First-principles data

With PET-OMat-S+D3(BJ) (machine-learned potential), we obtain for K4PbCTe in R3m, rhombohedral a unit cell volume (hexagonal axes, 21 atoms) of 842.8 Å³ and a volume per atom of 40.13 Å³.
With SevenNet-l3i5 (machine-learned potential), we obtain for zinc-blende NbN a unit cell volume of 109.9 Å³ and a number of atoms in the cell of 8.
With r2SCAN+U, we obtain for LiCr(TeO3)2 in I-42d, tetragonal a unit cell volume of 1178 Å³ and a number of atoms in the cell of 80.
With r²SCAN, we obtain for Ca2GaAlO5 in Ima2 a unit cell volume of 423.7 Å³ and a number of atoms in the cell of 36.
With r²SCAN, we obtain for K2BiSbO4 in C2, monoclinic a unit cell volume of 302.5 Å³ and a number of formula units Z of 2.
Calculations on CaIrBN in P4/nmm, tetragonal with r²SCAN yield a unit cell volume (Z = 2) of 105.4 Å³.
Calculations on TaMo7 in P4/mmm, tetragonal with HISS+SOC yield a unit cell volume (8 atoms) of 124.9 Å³.
With HSE06, we obtain for SrMgAg2Zn2 in P-3m1, trigonal a unit cell volume (6 atoms) of 135.0 Å³ and a volume per atom of 22.50 Å³.
Calculations on Cs2Te3 in Cmc2_1, orthorhombic with r²SCAN yield a unit cell volume of 940.8 Å³ and a number of formula units Z of 4.
With r²SCAN, we obtain for Mg2La3ScZr2O2 in Fmmm, orthorhombic a unit cell volume (40 atoms) of 891.9 Å³.
Calculations on Ti3Rh in Fm-3m, cubic with LAK (remark: not the ground state; doubtful: the cells may be in different spin or electronic states, so their differences needn't come from the stated change) yield a unit cell volume (16 atoms) of 264.7 Å³.
Calculations on Ta3Ir2Co6Al in Cm, monoclinic with PET-OMat-S (machine-learned potential) yield a unit cell volume of 321.8 Å³ and a number of formula units Z of 2.
Calculations on ZrIBr in Cm, monoclinic with LDA yield a unit cell volume (Z = 4) of 326.6 Å³ and a volume per atom of 27.22 Å³.
With r²SCAN, we obtain for NbNi4Zn in F-43m a unit cell volume of 289.7 Å³, a number of atoms in the cell of 24 and a volume per atom of 12.07 Å³.
Calculations on GePb2C2 in R3m, rhombohedral with LDA yield a unit cell volume (hexagonal axes, Z = 6) of 554.0 Å³.
With r²SCAN, we obtain for PdAu4 in I4/m a unit cell volume (10 atoms) of 169.3 Å³ and a volume per atom of 16.93 Å³.
Calculations on Zr4Au4Al3Ga in P-43m with MACE-MPA-0 (machine-learned potential) yield a unit cell volume of 254.3 Å³ and a number of formula units Z of 1.
With HSE06+D3(BJ), we obtain for Sb4Se3 in R-3m a unit cell volume (hexagonal axes, 21 atoms) of 555.2 Å³ and a volume per atom of 26.44 Å³.
Calculations on Mg4ZnCd5Se8Te2 in Cm, monoclinic with PBEsol yield a unit cell volume of 1124 Å³ and a number of formula units Z of 2.
Calculations on Li2HgSnSe4 in I-42m, tetragonal with HSE06 yield a unit cell volume (16 atoms) of 419.7 Å³.
Calculations on Ga2Al2NAs3 in P-4m2 with r²SCAN yield a unit cell volume (8 atoms) of 155.9 Å³.
With PBEsol, we obtain for LiCdF3 in Pm-3m a unit cell volume (Z = 1) of 82.55 Å³.
With PBEsol, we obtain for In2GaAs2P5 in R3m a unit cell volume (hexagonal axes, Z = 3) of 683.2 Å³.
Calculations on Cu7In in Fm-3m, cubic with GFN1-xTB (tight binding) yield a unit cell volume of 475.3 Å³ and a number of atoms in the cell of 32.
Calculations on BaAgIn in C2/m, monoclinic with r²SCAN yield a unit cell volume (Z = 4) of 366.2 Å³ and a volume per atom of 30.52 Å³.
Calculations on Li2Si2O5 in Ccc2, orthorhombic with PBEsol yield a unit cell volume (36 atoms) of 410.7 Å³ and a volume per atom of 11.41 Å³.
Calculations on Cs4GeO3(NH2)2 in P2_1/c, monoclinic with r²SCAN yield a unit cell volume (Z = 4) of 1066 Å³.
With PBEsol, we obtain for AlMo in C2/m, monoclinic a unit cell volume of 180.5 Å³, a number of atoms in the cell of 12 and a volume per atom of 15.04 Å³.
With r²SCAN, we obtain for Ho2CoGa8 in P4/mmm a unit cell volume of 191.8 Å³ and a number of formula units Z of 1.
Calculations on Na6NpO6 in R-3, rhombohedral with r²SCAN yield a unit cell volume (hexagonal axes, 39 atoms) of 539.8 Å³.
Calculations on Fe4Se5 in P4/n, tetragonal with r²SCAN yield a unit cell volume (18 atoms) of 436.3 Å³.
With PBE, we obtain for Sc4GaN5 in R-3m, rhombohedral a unit cell volume (hexagonal axes) of 335.3 Å³, a number of formula units Z of 3 and a volume per atom of 11.18 Å³.